DFT results

r²SCAN+U+rVV10 gives KLiMnBr$_{4}$ in P2$_{1}$/m an average volume per atom of 29.2 A^3/atom.

r2SCAN gives MnCo$_{4}$Zn in C2/m an intraband plasma frequency of 5.57 eV, a root-mean-square Fermi velocity of 4.73 ×10⁵ m/s, a ρ$_{0λ}$ product of 10.6 ×10⁻¹⁶ Ω m², a lowest free-carrier plasma energy of 5.43 eV, a Drude plasma energy (maximum over directions) of 5.76 eV and a best-axis ρλ of 9.93 ×10⁻¹⁶ Ω m².

r2SCAN predicts that the Ti$_{3}$GeO$_{8}$(100) surface in Cmmm has a surface ionization potential of 7.81 eV.

HSE06 + spin-orbit coupling gives electrons in InSiS3 in C2/m a S at carrier concentration 1e+18 cm⁻³ and T = 600 K of -622 μV/K, a S at carrier concentration 1e+19 cm⁻³ and T = 600 K of -425 μV/K, a S at carrier concentration 1e+20 cm⁻³ and T = 600 K of -239 μV/K and a S at carrier concentration 1e+21 cm⁻³ and T = 600 K of -113 μV/K.

r²SCAN+rVV10 with HSE06 band edges gives a TiPtGe(110) [F$\bar{4}$3m]/GeTe(110) [Fm$\bar{3}$m] heterostructure a valence band offset ΔE$_{v}$ (positive if lower in GeTe) of -0.561 eV and a conduction band offset ΔE$_{c}$ (positive if lower in GeTe) of 0.662 eV.

r²SCAN+rVV10 gives Li$_{2}$TlInCl$_{6}$ in R$\bar{3}$ an electron DOS mass m$_{de}$ of 0.75 m0, a 300 K effective density of conduction-band states N$_{C}$ of 1.6e+19 cm⁻³, a gap to the next-higher conduction band of 1.83 eV, a m$_{h}$* of 1.8 m0, a hole density-of-states effective mass of 5.1 m0 and a valence-band effective DOS at room temperature of 2.9e+20 cm⁻³.

r²SCAN shifted to the HSE06 gap predicts that lanthanum diphosphide (LaP$_{2}$) in Cc has a calculated absorption onset energy minus bandgap of 0.39 eV, a lowest photon energy with direct absorption coefficient α$_{dir}$ ≥ 10 μm⁻¹ of 1.82 eV, an α$_{dir}$(589 nm) of 22 per μm and an ideal solar cell efficiency η (thickness L = 0.5 μm, direct absorption) of 21.6 %.

r2SCAN predicts that LiCaPO4 in P31c has a refractive index for light polarized perpendicular to the c axis of 1.632 and a refractive index for light polarized along the c axis of 1.637.